First-principles data

HSE06 with spin–orbit coupling predicts that hole carriers in Y2C3N6 (R-3c) has a S (600 K, doping 1e+18 cm⁻³) of 824 μV K⁻¹, a S (600 K, doping 1e+19 cm⁻³) of 625 μV K⁻¹, a S (600 K, doping 1e+20 cm⁻³) of 427 μV K⁻¹ and a S (600 K, doping 1e+21 cm⁻³) of 228 μV K⁻¹. r²SCAN with spin–orbit coupling predicts that hole carriers in SrBa2BN3 (P4/mmm) (remark: The undoped crystal's own electrons and holes change the coefficient by 10 μV/K or more up to 10¹⁸ per cm³ at 900 K, and the second set's often at heavier doping and lower temperature too. Those values hang on the gap, and on giving electrons and holes the same relaxation time. r2SCAN usually makes a gap too narrow) has a S (600 K, doping 1e+18 cm⁻³) of 731 μV K⁻¹, a S (600 K, doping 1e+19 cm⁻³) of 534 μV K⁻¹, a S (600 K, doping 1e+20 cm⁻³) of 341 μV K⁻¹ and a S (600 K, doping 1e+21 cm⁻³) of 170 μV K⁻¹. r²SCAN with spin–orbit coupling gives hole carriers in Cs2CO3 (Pnma) (remark: The holes are so heavy that they may hop rather than move in bands, which the calculation assumes) a S (600 K, doping 1e+18 cm⁻³) of 804 μV K⁻¹, a S (600 K, doping 1e+19 cm⁻³) of 605 μV K⁻¹, a S (600 K, doping 1e+20 cm⁻³) of 407 μV K⁻¹ and a S (600 K, doping 1e+21 cm⁻³) of 204 μV K⁻¹. HSE06 with spin–orbit coupling predicts that electron transport in Ba(OH)2·3H2O (Pnma) has a S (600 K, doping 1e+18 cm⁻³) of -483 μV K⁻¹, a S (600 K, doping 1e+19 cm⁻³) of -288 μV K⁻¹ and a S (600 K, doping 1e+20 cm⁻³) of -117 μV K⁻¹. r²SCAN with spin–orbit coupling gives hole carriers in Bi2Ca2O2S3 (C2/m) a S (600 K, doping 1e+18 cm⁻³) of 588 μV K⁻¹, a S (600 K, doping 1e+19 cm⁻³) of 390 μV K⁻¹, a S (600 K, doping 1e+20 cm⁻³) of 203 μV K⁻¹ and a S (600 K, doping 1e+21 cm⁻³) of 83 μV K⁻¹. r²SCAN with spin–orbit coupling gives holes in BiCuOSe (P4/nmm) (remark: The undoped crystal's own electrons and holes change the coefficient by 10 μV/K or more up to 10¹⁸ per cm³ at 300 K, up to 10²⁰ at 600 K and up to 10²⁰ at 900 K, and the second set's often at heavier doping and lower temperature too. Those values, of which some even have their sign reversed, hang on the gap, and on giving electrons and holes the same relaxation time. r2SCAN usually makes a gap too narrow. HSE06 gives these bands a gap of 0.72 eV) a S (600 K, doping 1e+18 cm⁻³) of -104 μV K⁻¹, a S (600 K, doping 1e+19 cm⁻³) of 27 μV K⁻¹, a S (600 K, doping 1e+20 cm⁻³) of 328 μV K⁻¹ and a S (600 K, doping 1e+21 cm⁻³) of 165 μV K⁻¹. r²SCAN with spin–orbit coupling gives electron transport in SrLi4N2 (I4_1/amd) a S (600 K, doping 1e+18 cm⁻³) of -433 μV K⁻¹, a S (600 K, doping 1e+19 cm⁻³) of -241 μV K⁻¹ and a S (600 K, doping 1e+20 cm⁻³) of -91 μV K⁻¹. r²SCAN with spin–orbit coupling gives hole carriers in WS2 (P-6m2) (remark: The undoped crystal's own electrons and holes change the coefficient by 10 μV/K or more up to 10¹⁸ per cm³ at 900 K, and the second set's often at heavier doping and lower temperature too. Those values hang on the gap, and on giving electrons and holes the same relaxation time. r2SCAN usually makes a gap too narrow. HSE06 gives these bands a gap of 1.59 eV) a S (600 K, doping 1e+18 cm⁻³) of 532 μV K⁻¹, a S (600 K, doping 1e+19 cm⁻³) of 335 μV K⁻¹, a S (600 K, doping 1e+20 cm⁻³) of 154 μV K⁻¹ and a S (600 K, doping 1e+21 cm⁻³) of 66 μV K⁻¹. HSE06 with spin–orbit coupling gives electron transport in Sr2Ba3Si2N6 (C2/c) a S (600 K, doping 1e+18 cm⁻³) of -496 μV K⁻¹, a S (600 K, doping 1e+19 cm⁻³) of -300 μV K⁻¹ and a S (600 K, doping 1e+20 cm⁻³) of -124 μV K⁻¹. HSE06 with spin–orbit coupling gives hole carriers in Ga2SrSb2O7 (R32) a S (600 K, doping 1e+18 cm⁻³) of 695 μV K⁻¹, a S (600 K, doping 1e+19 cm⁻³) of 498 μV K⁻¹, a S (600 K, doping 1e+20 cm⁻³) of 306 μV K⁻¹ and a S (600 K, doping 1e+21 cm⁻³) of 154 μV K⁻¹. r²SCAN with spin–orbit coupling predicts that electron transport in V2Ca3O8 (C2/m) has a S (600 K, doping 1e+18 cm⁻³) of -756 μV K⁻¹, a S (600 K, doping 1e+19 cm⁻³) of -558 μV K⁻¹, a S (600 K, doping 1e+20 cm⁻³) of -360 μV K⁻¹ and a S (600 K, doping 1e+21 cm⁻³) of -170 μV K⁻¹. HSE06 with spin–orbit coupling predicts that electron transport in LuCsS2 (R-3m) has a S (600 K, doping 1e+18 cm⁻³) of -592 μV K⁻¹, a S (600 K, doping 1e+19 cm⁻³) of -395 μV K⁻¹, a S (600 K, doping 1e+20 cm⁻³) of -205 μV K⁻¹ and a S (600 K, doping 1e+21 cm⁻³) of -65 μV K⁻¹.